HSE06+BSE run on CsCoC₄O₄ [I-4] finished: energy of the lowest bright exciton = 2.996 eV, refractive index at 589 nm with excitons = 1.885
HSE06+BSE run on C4Cl3CoO4Pb [R3], on the lattice of C4Cl3CoO4Sn finished: energy of the lowest bright exciton = 2.454 eV